Computed values

Within PBEsol with spin–orbit coupling, hexagonal Nb4GaSnC2 [P-6m2] is found to have a superconducting gap of 0.20 meV, a gap spread of 57 %, a London penetration depth of 51 nm, a coherence length of 370 nm, a Sommerfeld coefficient with phonon enhancement of 13 mJ/(K² mol of formula units) and a states of both spins at Fermi level of 0.46 per eV per atom.
rhombohedral ScHf3Co8 [R3m] was studied in DFT-r2SCAN, where its formation energy equals -0.28 eV/atom.
Within DFT-HSE06, monoclinic HfNbCrN3 [C2/c] is found to have a calculated band gap of 0.00 eV.
Within DFT-r2SCAN, MgZrNiPt [F-43m] is found to have a plasma frequency of 3.47 eV, a rms Fermi velocity of 4.09 ×10⁵ m/s and a resistivity times mean free path of 17.5 ×10⁻¹⁶ Ω m².
Within r2SCAN+rVV10, monoclinic Rb2Pm2US6 [C2/m] is found to have a nearest neighbours (U–S) of 2.73 Å, a nearest neighbours (Pm–S) of 2.82 Å and a nearest neighbours (Rb–S) of 3.34 Å.
monoclinic LiBH3 (001) [C2/m] was studied in r2SCAN+rVV10, where its surface energy equals 0.30 J/m2.
rhombohedral BiNi2InO6 [R3] was studied in r2SCAN+U, where its hole mass (in the ab plane) equals 5.7 m_e and its hole mass (along c) equals 3.9 m_e.
Within r2SCAN+rVV10, BiN2F5 [Immm] is found to have a mean Bader charge (Bi) of 3.00 e, a mean Bader charge (N) of 0.00 e and a mean Bader charge (F) of -0.60 e.
monoclinic AgGaTeS [Cc] was studied in Boltzmann equation in r2SCAN+rVV10, where its share of the lattice thermal conductivity that is tunnelling between modes at 300 K by the Boltzmann equation in r2SCAN equals 9.87 %, its ratio of the best direction's lattice thermal conductivity to the worst's at 300 K by the Boltzmann equation in r2SCAN equals 1.34, its lattice thermal conductivity in its worst direction at 300 K by the Boltzmann equation in r2SCAN equals 0.81 W/(m K), its mean width of the phonons, as a share of their frequency, at 300 K by the Boltzmann equation in r2SCAN equals 3.59 % and its mean lattice thermal conductivity at 300 K by the Boltzmann equation in r2SCAN equals 0.91 W/(m K).
Within r2SCAN with HSE06 band edges, O-site F (F_{O}) in trigonal GeSi3O8 [P3_221] (site 6c at 0.06 0.85 0.56, in the growth that favours it most) (remark: further charges may be stable) is found to have a formation energy with Fermi level in mid gap of 1.30 eV.
amorphous Ge27As20Te53 was studied in r2SCAN with HSE06's shift (remark: a learned potential made the glass; this method failed a lab check: Tauc gap, between like materials), where its calculated Tauc gap equals 0.523 eV.
Within DFT-r2SCAN, hexagonal Hf2Ga2N [P6_3/mmc] is found to have a magnetic moment of 0.00 μB/atom.
RuO2 on GaAs(001) was studied in r2SCAN with HSE06 band edges (remark: this method failed a lab check: a barrier's change between two contacts on one III–V crystal; this method failed a lab check: a barrier's change between two nitrides or other such compounds on Si or Ge), where its electron barrier equals 1.29 eV and its hole barrier equals -0.06 eV. As measured, RuO2 on GaAs has a Schottky barrier for electrons of 0.7 eV (n-type).
Within HSE06 with spin–orbit coupling, holes in orthorhombic BaSrMgSb2 [Cmc2_1] is found to have a highest power factor over relaxation time (with a coefficient of at least 100 microvolt per K, 300 K) of 2.9 ×10¹⁰ W/(m K² s).
cubic Ca12Ni6In [Im-3] was studied in DFT-r2SCAN, where its magnetic moment equals 0.13 μB/atom.
Within DFT-r2SCAN, Rb3Pm(BO3)2 [P-3m1] (remark: 4f levels left out) is found to have a calculated least direct gap of 3.32 eV.